Computed values

Compound	Symmetry	Theory	Result
Rb4Pu3HfSe8	R-3m	r2SCAN+rVV10	μ_Pu 5.01 μ_B; μ_Hf 0.09 μ_B
Rh4Cu3Ge	No. 139	r²SCAN	μ_Rh 0.36 μ_B